DFT results

Task: estimate the r2SCAN+U result for CoGa2O4 [Imma, #74].
Answer: vibrational free energy (50 K) 69 meV/atom, vibrational free energy (100 K) 68 meV/atom, vibrational free energy (200 K) 61 meV/atom, vibrational free energy (298 K) 47 meV/atom, vibrational free energy (600 K) -32 meV/atom and vibrational free energy (1000 K) -192 meV/atom

Q: What does r²SCAN give for N2O3Zr3 [Cmc21, #36]?
A: The vibrational free energy (50 K) is 69 meV/atom, the vibrational free energy (100 K) is 68 meV/atom, the vibrational free energy (200 K) is 60 meV/atom, the vibrational free energy (298 K) is 44 meV/atom, the vibrational free energy (600 K) is -38 meV/atom and the vibrational free energy (1000 K) is -202 meV/atom.